Task: estimate the DFT-r2SCAN result for Nb4Mo3Re (Pmmm).
Answer: unit cell volume 132.6 Å³ and number of atoms in the cell 8

Task: estimate the DFT-HSE06 result for C14 NbMn2.
Answer: unit cell volume (Z = 4) 196.8 Å³ and volume per atom 16.40 Å³

Q: What does r²SCAN+rVV10 give for ReSeS (F-43m)?
A: The unit cell volume (48 atoms) is 898.1 Å³.

Task: estimate the r²SCAN+rVV10 result for Zn2HfS4 (P-3m1).
Answer: unit cell volume 149.2 Å³, number of atoms in the cell 7 and volume per atom 21.31 Å³

Q: What does DFT-PBEsol give for VMnCo6 (Amm2)?
A: The unit cell volume is 162.6 Å³ and the number of atoms in the cell is 16.

Task: estimate the DFT-r2SCAN result for ScTiN2 (Fd-3m).
Answer: unit cell volume 659.2 Å³, number of formula units Z 16 and volume per atom 10.30 Å³

Q: What does rVV10 give for Sb4Te4I3Cl (Cm)?
A: The unit cell volume is 875.5 Å³, the number of atoms in the cell is 24 and the volume per atom is 36.48 Å³.

Q: What does DFT-r2SCAN give for Ru2Ti2CN (Pm)?
A: The unit cell volume (6 atoms) is 70.25 Å³.